- BaZn2Si2O7 (Cmcm, No. 63), nitrogen on the oxygen site (NO), Wyckoff position 8g (0.19, 0.97, 0.25): DD-RSH-CAM (1+/0) level relative to the valence band maximum 1.72 eV, (1+/0) level's depth below the conduction band minimum 5.94 eV, (0/1-) level relative to the valence band maximum 4.28 eV, (0/1-) level's depth below the conduction band minimum 3.37 eV
- Al4GeO8 (C2/m), Ge vacancy: r2SCAN with HSE06 band edges (remark: further charges may be stable) (3-/4-) level relative to the valence band maximum 4.46 eV, (3-/4-) level's depth below the conduction band minimum 1.48 eV
- SnO (Pmn21), interstitial H: hybrid DFT (HSE06) (1+/1-) level relative to the valence band maximum 1.66 eV, (1+/1-) level's depth below the conduction band minimum 0.43 eV
- GeSb2Te4 (R3m, No. 160), hydrogen interstitial (H_i): DD-RSH-CAM (remark: further charges may be stable) (1+/1-) level relative to the valence band maximum 0.07 eV, (1+/1-) level's depth below the conduction band minimum 0.26 eV
- wurtzite ZnSe (P63mc), Zn vacancy: hybrid DFT (HSE06) (remark: further charges may be stable) (2+/0) level relative to the valence band maximum 0.28 eV, (2+/0) level's depth below the conduction band minimum 2.18 eV, (0/1-) level relative to the valence band maximum 0.67 eV, (0/1-) level's depth below the conduction band minimum 1.79 eV, (1-/2-) level relative to the valence band maximum 0.73 eV, (1-/2-) level's depth below the conduction band minimum 1.73 eV
- HfV2O7 (Pa-3), N on O's site, site 4b at 0.5 0.5 0.5: r2SCAN with HSE06 band edges (1+/0) level relative to the valence band maximum 1.42 eV, (1+/0) level's depth below the conduction band minimum 2.72 eV, (0/1-) level relative to the valence band maximum 1.86 eV, (0/1-) level's depth below the conduction band minimum 2.28 eV
- BN (F-43m), C on N's site next to Si on B's site: hybrid DFT (HSE06) (1+/0) level relative to the valence band maximum 0.03 eV, (1+/0) level's depth below the conduction band minimum 5.77 eV
- HfS3 (Cmcm, No. 63), hafnium vacancy (VHf): hybrid DFT (HSE06) (remark: further charges may be stable) (2+/1+) level relative to the valence band maximum 0.17 eV, (2+/1+) level's depth below the conduction band minimum 1.62 eV, (1+/1-) level relative to the valence band maximum 0.80 eV, (1+/1-) level's depth below the conduction band minimum 0.99 eV, (1-/2-) level relative to the valence band maximum 1.38 eV, (1-/2-) level's depth below the conduction band minimum 0.41 eV
- Y2OS2 (P21/c, No. 14), zirconium on the yttrium site (ZrY), 4e site (0.08, 0.14, 0.32): hybrid DFT (HSE06) (remark: further charges may be stable) (1+/0) level relative to the valence band maximum 2.93 eV, (1+/0) level's depth below the conduction band minimum 0.65 eV
- GaAlF6 (R-3), F vacancy: DD-RSH-CAM (remark: further charges may be stable) (1+/1-) level relative to the valence band maximum 10.01 eV, (1+/1-) level's depth below the conduction band minimum 3.64 eV
- Ni2Sc2O7 (Fd-3m, No. 227), magnesium on the scandium site (MgSc): hybrid DFT (HSE06) (remark: further charges may be stable) (0/1-) level relative to the valence band maximum 0.49 eV, (0/1-) level's depth below the conduction band minimum 1.52 eV
- CsCuS4 (P212121, No. 19), bromine on the sulfur site (BrS), 4a position with (x, y, z) = (0.18, 0.9, 0.1): DD-RSH-CAM (1+/0) level relative to the valence band maximum 0.99 eV, (1+/0) level's depth below the conduction band minimum 2.66 eV, (0/1-) level relative to the valence band maximum 1.69 eV, (0/1-) level's depth below the conduction band minimum 1.97 eV
- RuMo2Se4 (P-1), N on Se's site, site 2i at 0.37 0.63 0.27: r2SCAN with HSE06 band edges (remark: further charges may be stable) (0/1-) level relative to the valence band maximum 0.33 eV, (0/1-) level's depth below the conduction band minimum 0.59 eV
- high-pressure clinoenstatite (MgSiO3), chlorine on the oxygen site (ClO), on the 8f position with (x, y, z) = (0.12, 0.27, 0.13): r2SCAN with HSE06 band edges (remark: further charges may be stable) (1+/1-) level relative to the valence band maximum 5.49 eV, (1+/1-) level's depth below the conduction band minimum 1.15 eV
- monoclinic GaTe, fluorine on the tellurium site (FTe), lattice site 4i, frac. coords [0.04, 0, 0.33]: DD-RSH-CAM (1+/1-) level relative to the valence band maximum 0.85 eV, (1+/1-) level's depth below the conduction band minimum 1.03 eV, (1-/3-) level relative to the valence band maximum 1.78 eV, (1-/3-) level's depth below the conduction band minimum 0.10 eV
- HfZrO4 (Pc), interstitial O next to interstitial O, an ordered alloy: PBE0 (remark: O_i–O_i(-4) may not be converged) (0/4-) level relative to the valence band maximum 2.58 eV
- Os2Si3 (Pbcn, No. 60), indium on the silicon site (InSi), crystallographic site 8d, x/a = 0.13, y/b = 0.4, z/c = 0.4: r2SCAN with HSE06 band edges (0/1-) level relative to the valence band maximum 0.00 eV, (0/1-) level's depth below the conduction band minimum 1.42 eV
- BaAuSF (Cmme, No. 67), sulfur vacancy (VS): r2SCAN with HSE06 band edges (0/2-) level relative to the valence band maximum 1.80 eV, (0/2-) level's depth below the conduction band minimum 0.56 eV
- α-CaF2, calcium divacancy (VCa–VCa): DFT (r2SCAN) (remark: v_Ca–v_Ca(-3) may not be converged; v_Ca–v_Ca(-4) may not be converged) (3-/4-) level relative to the valence band maximum 2.69 eV
- Sr2Ge3O8 (C2/m, No. 12), chlorine on the oxygen site (ClO), lattice site 4i, frac. coords [0.4, 0, 0.53]: DD-RSH-CAM (remark: further charges may be stable) (1+/0) level relative to the valence band maximum 5.59 eV, (1+/0) level's depth below the conduction band minimum 0.89 eV, (0/1-) level relative to the valence band maximum 5.79 eV, (0/1-) level's depth below the conduction band minimum 0.68 eV
- GaN, fluorine–sulfur defect pair (F_i–S_N): hybrid DFT (HSE06) (remark: the host may rearrange around S_N–F_i(+2)) (2+/0) level relative to the valence band maximum 0.47 eV, (2+/0) level's depth below the conduction band minimum 2.73 eV
- monoclinic HfO2, strontium–sulfur defect pair (SrHf–SO): hybrid DFT (HSE06) (2+/0) level relative to the valence band maximum 2.09 eV, (2+/0) level's depth below the conduction band minimum 3.60 eV, (0/2-) level relative to the valence band maximum 2.61 eV, (0/2-) level's depth below the conduction band minimum 3.08 eV
- YPSe3S (P-1, No. 2), selenium vacancy (VSe), lattice site 2i, frac. coords [0.12, 0.53, 0.77]: hybrid DFT (HSE06) (remark: further charges may be stable) (2+/1+) level relative to the valence band maximum 0.13 eV, (2+/1+) level's depth below the conduction band minimum 2.02 eV, (1+/0) level relative to the valence band maximum 0.54 eV, (1+/0) level's depth below the conduction band minimum 1.61 eV
- Si, lithium–zinc defect pair (Li_i–Zn_Si): DFT (r2SCAN) (0/1-) level relative to the valence band maximum 0.12 eV
- Ca3Al2As4 (C2/c, No. 15), aluminum vacancy (VAl): hybrid DFT (HSE06) (1-/3-) level relative to the valence band maximum 0.76 eV, (1-/3-) level's depth below the conduction band minimum 0.97 eV
- wurtzite ZnTe (P63mc, No. 186), fluorine on the tellurium site (FTe): DD-RSH-CAM (1+/1-) level relative to the valence band maximum 1.52 eV, (1+/1-) level's depth below the conduction band minimum 1.31 eV
- Y2SiO5 (P21/c), Mg on Y's site, site 4e at 0.03 0.13 0.23: hybrid DFT (HSE06) (2+/1+) level relative to the valence band maximum 0.73 eV, (2+/1+) level's depth below the conduction band minimum 5.79 eV, (1+/1-) level relative to the valence band maximum 1.02 eV, (1+/1-) level's depth below the conduction band minimum 5.50 eV
- orthorhombic ZnSiN2 (Pna21, No. 33), nitrogen self-interstitial (N_i): r2SCAN with HSE06 band edges (2+/1+) level relative to the valence band maximum 0.92 eV, (2+/1+) level's depth below the conduction band minimum 3.94 eV, (1+/0) level relative to the valence band maximum 2.17 eV, (1+/0) level's depth below the conduction band minimum 2.68 eV, (0/1-) level relative to the valence band maximum 2.92 eV, (0/1-) level's depth below the conduction band minimum 1.93 eV
- BaMgAsF (P4/nmm, No. 129), carbon on the arsenic site (CAs): hybrid DFT (HSE06) (1+/0) level relative to the valence band maximum 0.19 eV, (1+/0) level's depth below the conduction band minimum 2.01 eV, (0/1-) level relative to the valence band maximum 1.17 eV, (0/1-) level's depth below the conduction band minimum 1.03 eV
- BaTiF6 (R-3m, No. 166), tantalum on the titanium site (TaTi): DD-RSH-CAM (remark: further charges may be stable) (1+/0) level relative to the valence band maximum 7.92 eV, (1+/0) level's depth below the conduction band minimum 2.67 eV
- low quartz (SiO2), zirconium–carbon defect pair (ZrSi–CO): PBE0 (remark: C_O–Zr_Si(-1) has rearranged away from the named sites; C_O–Zr_Si(-2) has rearranged away from the named sites) (1-/2-) level relative to the valence band maximum 5.34 eV
- InNbO4 (P2/c), Yb on In's site: r2SCAN with HSE06 band edges (0/1-) level relative to the valence band maximum 3.87 eV, (0/1-) level's depth below the conduction band minimum 0.93 eV